## rhombohedral CaAu$_4$ZnGa$_2$ (R-3m, #166)
r2SCAN results
states at the Fermi level per eV per atom of its element (Ca 3d): 0.29
states at the Fermi level per eV per atom of its element (Au 5d): 0.077
states at the Fermi level per eV per atom of its element (Zn 3d): 0.005
states at the Fermi level per eV per atom of its element (Ga 4s): 0.099
states at the Fermi level per eV per atom of its element (Ga 4p): 0.42

## CeCoGe2 (Cmcm)
r2SCAN results
states at the Fermi level per eV per atom of its element (Ce 5d): 0.38
states at the Fermi level per eV per atom of its element (Ce 4f): 1.77
states at the Fermi level per eV per atom of its element (Co 3d): 0.69
states at the Fermi level per eV per atom of its element (Ge 4s): 0.021
states at the Fermi level per eV per atom of its element (Ge 4p): 0.17

## monoclinic NiPSe$_4$ (C2/m, #12)
r²SCAN+rVV10 results
states at the Fermi level per eV per atom of its element (Ni 3d): 0.72
states at the Fermi level per eV per atom of its element (P 3p): 0.042
states at the Fermi level per eV per atom of its element (Se 4p): 0.40

## tetragonal YNi$_2$As$_2$ (P4/nmm, #129)
r2SCAN results
states at the Fermi level per eV per atom of its element (Y 4d): 0.31
states at the Fermi level per eV per atom of its element (Ni 3d): 0.41
states at the Fermi level per eV per atom of its element (As 4s): 0.021
states at the Fermi level per eV per atom of its element (As 4p): 0.21

## tetragonal PuRhIrGe$_2$ (I-4m2, #119)
r2SCAN results
states at the Fermi level per eV per atom of its element (Pu 6d): 0.38
states at the Fermi level per eV per atom of its element (Pu 5f): 1.23
states at the Fermi level per eV per atom of its element (Rh 4d): 0.25
states at the Fermi level per eV per atom of its element (Ir 5d): 0.25
states at the Fermi level per eV per atom of its element (Ge 4s): 0.021
states at the Fermi level per eV per atom of its element (Ge 4p): 0.16

## Y5RhZn4 (P4/mmm)
r2SCAN results
states at the Fermi level per eV per atom of its element (Y 4d): 1.06
states at the Fermi level per eV per atom of its element (Rh 4d): 0.44
states at the Fermi level per eV per atom of its element (Zn 3d): 0.020

## monoclinic Ba$_3$CuIn$_2$ (C2/c, #15)
r2SCAN results
states at the Fermi level per eV per atom of its element (Ba 5d): 0.76
states at the Fermi level per eV per atom of its element (Cu 3d): 0.086
states at the Fermi level per eV per atom of its element (In 5s): 0.018
states at the Fermi level per eV per atom of its element (In 5p): 0.86

## monoclinic PtAu$_8$Zn$_2$ (C2/m, #12)
r2SCAN results
states at the Fermi level per eV per atom of its element (Pt 5d): 0.43
states at the Fermi level per eV per atom of its element (Au 5d): 0.093
states at the Fermi level per eV per atom of its element (Zn 3d): 0.005